Calculated properties

K2MgF4 in I4/mmm | r2SCAN | isochoric specific heat at 298 K 0.861 J/(g K)
kingite (Al3(PO4)2F3·7H2O) | r²SCAN+rVV10 shifted to the HSE06 gap | refractive index at long wavelengths 1.51 | electronic permittivity 2.27 | refractive index at 589 nm 1.51 | birefringence at long wavelengths 0.011 | birefringence at 589 nm 0.011 | Abbe number 99
ZnInGaTe2Se2 in P1 | r²SCAN and r²SCAN+rVV10 (remark: signs depend on the cell's orientation) | electrons' part of the Pockels coefficient (r52) -3.99 pm/V | electrons' part of the Pockels coefficient (r41) -3.88 pm/V | electrons' part of the Pockels coefficient (r63) -4.09 pm/V | electrons' part of the Pockels coefficient (r43) -0.52 pm/V | electrons' part of the Pockels coefficient (r22) -0.40 pm/V | electrons' part of the Pockels coefficient (r32) -0.53 pm/V
Ca6SnO8 in Fm-3m | r2SCAN | theoretical band gap 3.84 eV
Ca4Al2Si2O11 in C2, No. 5, Al(Ca), 4c site (0.24, 0.51, 0.22), most favorable growth conditions for this defect | r²SCAN with HSE06 band edges | formation energy with Fermi level in mid gap 1.91 eV
BaAcGa3O7 in Cmm2 | r2SCAN | volume 15.5 Å³ per atom
Sr2Pb in P-62m | r2SCAN | net magnetic moment 0.00 μB per atom
GaB3PAs3 in Cm | GFN1-xTB (tight binding) | bulk modulus 118 GPa
TbPt2Al in Pnma, No. 62 | r2SCAN | formation energy -1.24 eV per atom
InGaZnO4 in P2/m, No. 10, Si(Ga)-V(O) associate, ordered alloy structure | HSE06 | binding energy (positive if they attract) (Fermi level at the valence band's top) -0.23 eV | binding energy (positive if they attract) (Fermi level at mid-gap) -0.23 eV | binding energy (positive if they attract) (Fermi level at the conduction band's bottom) 0.32 eV | binding energy (positive if they attract) (between neutral defects) 0.32 eV
chlorine interstitial at the NiSi(212)/Si(001) interface, 1.69×10¹⁴ atoms/cm² | HSE06 (remark: another sort of site lies lower; the contact is strongly strained; an idealized interface; the same calculation in r2SCAN failed its lab check) | energy relative to the main interface site (as an interstitial, in the interior of Si) 2.14 eV | energy relative to the main interface site (as an interstitial, in the interface) 0.00 eV | energy relative to the main interface site (as an interstitial, in the interior of NiSi) 4.22 eV
Na2BeSiO4 in P2_1/c, No. 14, O(i), in the growth limit that most favours this defect | r²SCAN with HSE06 band edges | formation energy with Fermi level in mid gap 2.62 eV